Task: estimate the SevenNet-0 (machine-learned potential) result for Hf2 Pd12 Sc1 Ti1 in #139 (-1% uniaxial deformation along [100]).
Answer: strain energy per atom 0.649 meV/atom and uniaxial tensile stress (negative in compression) -1.331 GPa